DFT results

| Compound | Symmetry | System | Method | Remark | Result | measured |
|---|---|---|---|---|---|---|
| Gd2WO6 | Ccce | - | r2SCAN+rVV10 | - | D_calc 8.31 g cm⁻³; signed distance to the hull of all other phases (positive above) 36 meV atom⁻¹; cohesion energy 7.05 eV atom⁻¹ | - |
| CoScN | P4/mmm | - | DFT (PBEsol) | - | magnetic moment 0.36 Bohr magnetons per atom | - |
| Nb3WAl2C2 | P3m1 | - | r2SCAN meta-GGA | - | lowest zone-center optical phonon frequency (negative if imaginary) 77.89 cm-1 | - |
| NiCoSe2 | P-3m1 | double counting: fixed, kelvin: 600 | PBEsol+DMFT at 600 K with a fixed double counting | - | relative DMFT spectral weight of the magnetic ions at the poorer gap edge (taken as 0 for no gap or a gap set by a wide band) 0.0 % | - |
| Hg2SiTe4 | I-4 | - | r2SCAN with spin-orbit coupling | - | VBM k-linear spin-splitting strength (r2SCAN+SOC) 0.10 eV Å; valley splitting energy at the top of the valence band with the r2SCAN meta-GGA 0.000 meV | - |
| LaCoC | P42/mmc | - | r2SCAN+rVV10 | - | spin polarization P of the electric current (P < 0 for minority spin) 0.0 %; root mean square Fermi velocity 1.73 10⁵ m/s; minimum plasma frequency over all directions 1.19 eV; bulk resistivity times mean free path, ρ_0λ 44.2 10⁻¹⁶ Ω m²; (ρλ)_min (best transport axis) 24.7 10⁻¹⁶ Ω m²; resistivity scaling figure of merit ρ_0 × λ (worst axis) 73.0 10⁻¹⁶ Ω m² | - |
| BaTaSe3 | P63/mmc | - | r2SCAN+rVV10 | - | E_form -1.53 eV atom⁻¹ | - |
| MnV2O4 | I41/a | start: HSE06 | spin-polarised G₀W₀@HSE06 | - | height of the lowest empty d state above the conduction band bottom from one-shot GW on top of HSE06 0.00 eV | - |
| Tl-doped SnSe (10^19.04 cm⁻³) grown at 300 °C with an anion share of 1 | - | - | VASP (PBEsol) | in holes, at the solubility limit | log10 doping limit (cm⁻³) 20.65 | - |
| Ca3SnH2 | Cmcm | - | r2SCAN, averaged at 300 K | - | avg. m_h* 0.52 m_e | - |
| La2InScO6 | R3 | - | DFT (PBEsol) | - | volume per atom 13.7 Å3/atom | - |
| Gd6TeO12 | R-3 | - | r2SCAN meta-GGA | - | calculated band gap 3.32 eV | - |
| CaFeO2 | P-421m | - | HSE06 hybrid DFT | - | calculated lowest direct bandgap 2.91 eV; D_calc 4.15 g cm⁻³ | - |
| LaAcNi2O6 | R32 | - | r2SCAN meta-GGA | - | maximum local magnetic moment 1.00 Bohr magnetons; magnetization 0.20 T; absolute spin polarisation at the Fermi level 100 %; E(lowest non-FM order) − E(FM) 38 meV per magnetic atom | - |
| CdI2-type GeI2 | P-3m1 | sheet, 2 layers | rev-vdW-DF2 | - | cleaving energy 0.22 J m⁻² | - |
| PtSO | R3m | - | PBE+D3(BJ) | - | static k value 13.0 | - |
| scheelite-type thorium germanate | - | +1.5% equibiaxial strain in (001) | r2SCAN meta-GGA | - | static k value 19.3 | - |
| NaH | Fm-3m | - | DFT (PBE) | - | orientationally averaged effective hole mass (harmonic average) 1.482 m_e; isotropic shear modulus μ (Hill approximation) 19.32 GPa; E_Hill 45.41 GPa; stiffness matrix element C11 43.98 GPa; stiffness matrix element C12 12.98 GPa; stiffness matrix element C44 22.38 GPa | - |
| ordered Si0.5Sn0.5 | P3m1 | (11-20) surface plane, film thickness: 6.4 Å, termination: H | DFT (PBEsol) | - | distance between the slab's top and bottom atomic planes, not counting H 4.202 angstrom; minimum pair distance r_min (H atoms omitted) 2.334 angstrom | - |
| AuCrTeSe | R3m | - | r2SCAN+rVV10 | - | E_form -0.36 eV atom⁻¹ | - |
| NiAgIr2 | P4/mmm | - | r2SCAN meta-GGA | - | lowest zone-center optical phonon frequency (negative if imaginary) 101.9 cm-1 | - |
| Hg impurity in a 10 nm Ga18In18N36 layer | - | - | HSE06 multiphonon and radiative capture in SRH statistics | - | log10(τ_SRH) -5.95 s | - |
| CaCuPt2O6 | Cmmm | - | r2SCAN meta-GGA | - | D_calc 8.48 g cm⁻³; signed distance to the hull of all other phases (positive above) -7 meV atom⁻¹; cohesion energy 4.69 eV atom⁻¹ | - |
| InAuPdSn | P3m1 | - | r2SCAN meta-GGA | - | B_0 101 GPa | - |
| praseodymium borate | Pna21 | - | DFT (PBE) | - | E_form -2.98 eV atom⁻¹ | - |
| ordered In0.5Ga0.5Se | Cm | free-standing 2D crystal, 1 ML | PET-OMAD-S+D3(BJ) (machine-learned potential) | - | cleaving energy 0.47 J m⁻² | - |
| t-hafnium dioxide | - | - | DFT (PBE) | - | D_calc 10.22 g cm⁻³; signed distance to the hull of all other phases (positive above) 58 meV atom⁻¹; cohesion energy 7.63 eV atom⁻¹ | HfO2 (phase not stated): cohesive energy 7.98 eV per atom (atomization enthalpy at 298 K, from measured heats, thermochemical cycle); HfO2 (tetragonal, P42/nmc): density 10010 kg/m³ |
| RbMo3Te3 | P63/m | - | r2SCAN meta-GGA | - | magnetic moment 0.00 Bohr magnetons per atom | - |
| InGaNSb | R3m | - | vdW-DF-cx | doubtful | Fermi-surface average of v_F 4.403 10⁵ m/s | - |
| RuCu2Al | Fm-3m | - | WC | - | electronic DOS in a window of about ±0.2 eV centered on the Fermi energy 0.629 states/eV per atom; Fermi-surface average of v_F 3.566 10⁵ m/s | - |
| Na3Br3(ClO2)2 | C2/m | - | r2SCAN meta-GGA | - | E_form -0.73 eV atom⁻¹ | - |
| ThOs3Al2 | P6/mmm | - | r2SCAN meta-GGA | - | E_form -0.34 eV atom⁻¹ | - |